1. K<sub>2</sub>Zn<sub>2</sub>Si<sub>8</sub>O<sub>19</sub> [C2, monoclinic]: r²SCAN band center of the strongest IR absorption 1069 cm-1, integrated intensity of the strongest infrared absorption band 3631 km/mol, IR intensity summed over all modes 22277 km/mol, highest polar LO phonon frequency 1232 cm-1
2. BiIn<sub>2</sub>Se<sub>4</sub> [P4/nnc, tetragonal]: r²SCAN+rVV10 and r²SCAN band center of the strongest IR absorption 103 cm-1, integrated intensity of the strongest infrared absorption band 690 km/mol, IR intensity summed over all modes 1620 km/mol, highest polar LO phonon frequency 245 cm-1
3. K<sub>3</sub>Gd(PO<sub>4</sub>)<sub>2</sub> [P2<sub>1</sub>/m, monoclinic]: r²SCAN and HSE06 band center of the strongest IR absorption 1005 cm-1, integrated intensity of the strongest infrared absorption band 1985 km/mol, IR intensity summed over all modes 8340 km/mol, highest polar LO phonon frequency 1129 cm-1
4. Mg2V3O8 [C2/m]: r²SCAN+U and HSE06 band center of the strongest IR absorption 299 cm-1, integrated intensity of the strongest infrared absorption band 2428 km/mol, IR intensity summed over all modes 14678 km/mol, highest polar LO phonon frequency 853 cm-1
5. Na<sub>2</sub>GeS<sub>3</sub> [P2<sub>1</sub>/c, monoclinic]: r²SCAN band center of the strongest IR absorption 393 cm-1, integrated intensity of the strongest infrared absorption band 227 km/mol, IR intensity summed over all modes 1462 km/mol, highest polar LO phonon frequency 453 cm-1
6. Ba<sub>3</sub>InSe<sub>4</sub>Cl [I4/mcm, tetragonal]: r²SCAN+rVV10 and r²SCAN band center of the strongest IR absorption 87 cm-1, integrated intensity of the strongest infrared absorption band 358 km/mol, IR intensity summed over all modes 1711 km/mol, highest polar LO phonon frequency 263 cm-1
7. AgIrF<sub>7</sub> [Pnma, orthorhombic]: PBEsol+U band center of the strongest IR absorption 367 cm-1, integrated intensity of the strongest infrared absorption band 1128 km/mol, IR intensity summed over all modes 4008 km/mol, highest polar LO phonon frequency 707 cm-1
8. geikielite (MgTiO<sub>3</sub>): r²SCAN band center of the strongest IR absorption 326 cm-1, integrated intensity of the strongest infrared absorption band 1404 km/mol, IR intensity summed over all modes 5625 km/mol, highest polar LO phonon frequency 815 cm-1
9. NaLuP<sub>2</sub>S<sub>6</sub> [P-1, triclinic]: r²SCAN band center of the strongest IR absorption 595 cm-1, integrated intensity of the strongest infrared absorption band 663 km/mol, IR intensity summed over all modes 2827 km/mol, highest polar LO phonon frequency 638 cm-1
10. BaGeSe2 [Pmc21]: r²SCAN+rVV10 and r²SCAN band center of the strongest IR absorption 101 cm-1, integrated intensity of the strongest infrared absorption band 402 km/mol, IR intensity summed over all modes 910 km/mol, highest polar LO phonon frequency 271 cm-1
11. V4OF11 [P1]: r²SCAN+U and HSE06 band center of the strongest IR absorption 505 cm-1, integrated intensity of the strongest infrared absorption band 1158 km/mol, IR intensity summed over all modes 7936 km/mol, highest polar LO phonon frequency 849 cm-1
12. rock-salt NaBr [Fm-3m, cubic]: r²SCAN+rVV10 and r²SCAN band center of the strongest IR absorption 149 cm-1, integrated intensity of the strongest infrared absorption band 199 km/mol, IR intensity summed over all modes 199 km/mol, highest polar LO phonon frequency 214 cm-1 [measured: zone-centre LO phonon 209 cm⁻¹ (infrared reflectivity oscillator fit)]